ordered MoSe<sub>1.75</sub>Te<sub>0.25</sub> (Pm) by vdW-DF-C09 → calculated largest energy gap near the Fermi level 0.675 eV, calculated gap between the highest occupied and lowest unoccupied levels 0.675 eV
ZnO (P63mc) by r2SCAN meta-GGA → mass density 5.70 g/cm^3, formation energy with respect to competing phases -964 meV per atom, cohesion energy 3.76 eV per atom; vs measured: ZnO (phase not stated): density 5606 kg/m³, or 5.606 g/cm³ (hexagonal); ZnO (wurtzite, P63mc): cohesive energy 3.76 eV per atom
Ho<sub>2</sub>S<sub>3</sub> (Immm) by r2SCAN+rVV10 (remark: 4f moments left out) → net magnetic moment μ 0.00 Bohr magnetons per atom
Li<sub>2</sub>Ni<sub>3</sub>CoO<sub>8</sub> (P-1) by r2SCAN+U (remark: the magnetic order is undecided) → maximum on-site magnetic moment 0.97 μ_B, magnetisation μ<sub>0M</sub> 0.09 T, energetic preference for ferromagnetism over the lowest-lying alternative ordering -28 meV per magnetic atom
Sr2Ti2Sb2OF2 (I4/mmm) by r2SCAN meta-GGA (remark: the magnetic order is undecided) → maximum on-site magnetic moment 0.45 μ_B, magnitude of the spin polarization at the Fermi level 26 %
BiUO<sub>4</sub> (R-3m) by r2SCAN+rVV10 → mass density 10.48 g/cm^3, formation energy with respect to competing phases -35 meV per atom, cohesion energy 5.99 eV per atom
NiCN<sub>2</sub> (P6<sub>3</sub>/mmc) by DFT (PBE) → mass density 4.16 g/cm^3, formation energy with respect to competing phases 286 meV per atom, cohesion energy 5.51 eV per atom
MnCr<sub>5</sub>O<sub>16</sub> (P-1) by r2SCAN+U → net magnetic moment μ 0.05 Bohr magnetons per atom
WSF4 (I4mm) by a switching path (energies and Berry phases in r2SCAN+D4) → intrinsic coercive electric field E<sub>c</sub> 34.7 MV/cm
U<sub>5</sub>Ge<sub>3</sub> (P6<sub>3</sub>/mcm) by DFT (PBE) → mass density 13.53 g/cm^3, formation energy with respect to competing phases 183 meV per atom, cohesion energy 5.36 eV per atom, N(E<sub>F</sub>) 2.49 per eV per atom
marcasite-type RuAs<sub>2</sub> by r2SCAN+rVV10 → strongest Raman mode frequency 152 cm-1, Raman efficiency of the most intense line above 50 cm⁻¹ 2244.6 10⁻⁹ per cm and steradian, total Raman dS/dΩ (non-LO modes with ω > 50 cm⁻¹) 6647.5 10⁻⁹ per cm and steradian, integrated intensity of the strongest Raman peak relative to the total above 50 cm⁻¹ (LO modes excluded) 34 %, maximum zone-center phonon frequency without the nonanalytic correction 306 cm-1
LiPt<sub>2</sub>Be (P-6m2) by r2SCAN meta-GGA → mass density 12.94 g/cm^3, formation energy with respect to competing phases 156 meV per atom, cohesion energy 4.77 eV per atom, N(E<sub>F</sub>) 0.36 per eV per atom
MnRuO4 (I41md) by HSE06 hybrid DFT → calculated smallest direct band-gap energy E<sub>g</sub>,dir 1.41 eV, mass density 6.23 g/cm^3
CF2BrI by VASP (vdW-DF2) → lattice energy 57.3 kJ/mol, V<sub>mol</sub> 75.7 cm³/mol
GaBAs<sub>2</sub> (P-4m2) by PBEsol0 → calculated band gap E<sub>g</sub> 1.55 eV
Cs2BiAlO4 (Pmn21) by r2SCAN meta-GGA → mass density 5.64 g/cm^3, formation energy with respect to competing phases 112 meV per atom, cohesion energy 4.33 eV per atom
Hf2WCN2 (P3m1) by DFT (PBEsol) → formation energy per atom -0.94 eV per atom
NaPt4In4 (R-3m) by r2SCAN, for the best-conducting or the mean polarisation → lowest plasmon resonance energy (max-conductivity or avg. polarization) 11.68 eV
FeSb<sub>2</sub>O<sub>6</sub> (P4<sub>2</sub>/mnm) by r2SCAN meta-GGA → mass density 6.36 g/cm^3, formation energy with respect to competing phases 9 meV per atom, cohesion energy 4.53 eV per atom, N(E<sub>F</sub>) 0.18 per eV per atom
NaSr<sub>2</sub>Sn<sub>3</sub> (Cmcm) by r2SCAN+rVV10 → mass density 4.60 g/cm^3, formation energy with respect to competing phases 13 meV per atom, cohesion energy 3.20 eV per atom, N(E<sub>F</sub>) 0.23 per eV per atom
SnICl (P6<sub>3</sub>mc) by r2SCAN+rVV10 → formation energy per atom -0.82 eV per atom
Ag<sub>3</sub>Hg<sub>2</sub>Ga<sub>3</sub>Se<sub>8</sub> (P2) by r2SCAN+rVV10 → formation energy per atom -0.44 eV per atom
LiPdAuZn (F-43m) by r2SCAN meta-GGA → mass density 11.00 g/cm^3, formation energy with respect to competing phases 61 meV per atom, cohesion energy 3.15 eV per atom, N(E<sub>F</sub>) 0.31 per eV per atom
CaAl2Si2-type BaMg<sub>2</sub>As<sub>2</sub> (P-3m1) by DFT-LDA → conduction-band effective mass 0.33 m_0